First-principles data

DFT-r2SCAN gives Zr2CO (R-3m) a number of electrons in occupied 4d states per Zr atom of 2.7, an occupied Zr 4d band center relative to the Fermi level of -3.95 eV, a number of electrons in occupied 2p states per C atom of 3.3, an occupied C 2p band center relative to the Fermi level of -3.90 eV, a number of electrons in occupied 2p states per O atom of 5.0 and an occupied O 2p band center relative to the Fermi level of -6.67 eV.
DFT-r2SCAN gives RuZn3 (I4/mmm) a number of electrons in occupied 4d states per Ru atom of 8.0, an occupied Ru 4d band center relative to the Fermi level of -2.37 eV, a number of electrons in occupied 3d states per Zn atom of 10 and an occupied Zn 3d band center relative to the Fermi level of -7.70 eV.
DFT-r2SCAN predicts that TbNi3Ga2 (P6/mmm) has a number of electrons in occupied 4p states per Ga atom of 2.4 and an occupied Ga 4p band center relative to the Fermi level of -3.75 eV.
r2SCAN+rVV10 predicts that Fe2RhSe4 (C2/m, No. 12) has a number of electrons in occupied 3d states per Fe atom of 6.5, an occupied Fe 3d band center relative to the Fermi level of -3.29 eV, a number of electrons in occupied 4d states per Rh atom of 8.0, an occupied Rh 4d band center relative to the Fermi level of -2.80 eV, a number of electrons in occupied 4p states per Se atom of 4.5 and an occupied Se 4p band center relative to the Fermi level of -3.77 eV.
r2SCAN+rVV10 predicts that C22H22N2O6 (P-1) has a number of electrons in occupied 2p states per N atom of 3.6 and a centre of gravity of the occupied N 2p states with respect to the top of the valence band of -5.19 eV.
DFT-r2SCAN gives Na3Sc2InSe6 (C2/m, No. 12) a number of electrons in occupied 3d states per Sc atom of 1.6, a number of electrons in occupied 5s states per In atom of 1.0, a centre of gravity of the occupied In 5s states with respect to the top of the valence band of -5.74 eV, a number of electrons in occupied 5p states per In atom of 1.6, a number of electrons in occupied 4p states per Se atom of 4.9 and a centre of gravity of the occupied Se 4p states with respect to the top of the valence band of -1.85 eV.
r2SCAN+rVV10 gives C14H10FN3O (P-1) a number of electrons in occupied 2p states per C atom of 2.7, a centre of gravity of the occupied C 2p states with respect to the top of the valence band of -5.31 eV, a number of electrons in occupied 1s states per H atom of 0.6, a centre of gravity of the occupied H 1s states with respect to the top of the valence band of -6.58 eV, a number of electrons in occupied 2p states per O atom of 4.7 and a centre of gravity of the occupied O 2p states with respect to the top of the valence band of -4.07 eV.
r2SCAN+U gives Li2NpF8 (I4/mmm, No. 139) a number of electrons in occupied 6d states per Np atom of 1.3, a centre of gravity of the occupied Np 6d states with respect to the top of the valence band of -3.94 eV, a number of electrons in occupied 5f states per Np atom of 3.3, a centre of gravity of the occupied Np 5f states with respect to the top of the valence band of -2.13 eV, a number of electrons in occupied 2p states per F atom of 5.4 and a centre of gravity of the occupied F 2p states with respect to the top of the valence band of -2.43 eV.
r2SCAN+U predicts that Cs2NaCeF6 elpasolite has a number of electrons in occupied 2p states per F atom of 5.6 and a centre of gravity of the occupied F 2p states with respect to the top of the valence band of -5.27 eV.
r2SCAN+rVV10 predicts that BaAl2Cl8 (P2/c, No. 13) has a number of electrons in occupied 5p states per Ba atom of 6.0, a centre of gravity of the occupied Ba 5p states with respect to the top of the valence band of -10.53 eV, a number of electrons in occupied 3p states per Al atom of 1.5, a number of electrons in occupied 3p states per Cl atom of 5.5 and a centre of gravity of the occupied Cl 3p states with respect to the top of the valence band of -1.29 eV.
DFT-r2SCAN predicts that NaH5P2O6 (Cc, No. 9) has a number of electrons in occupied 1s states per H atom of 0.6, a centre of gravity of the occupied H 1s states with respect to the top of the valence band of -5.15 eV, a number of electrons in occupied 3p states per P atom of 1.5, a centre of gravity of the occupied P 3p states with respect to the top of the valence band of -5.11 eV, a number of electrons in occupied 2p states per O atom of 5.0 and a centre of gravity of the occupied O 2p states with respect to the top of the valence band of -2.72 eV.
r2SCAN+rVV10 predicts that C12H4N2S2 (P-1) has a number of electrons in occupied 3p states per S atom of 3.6 and a centre of gravity of the occupied S 3p states with respect to the top of the valence band of -4.47 eV.